{"compound": "rhombohedral InGeTe2", "space_group": "R-3m", "method": "vdW-DF", "unit cell volume (hexagonal axes) [Å³]": 386.9, "number of formula units Z": 3}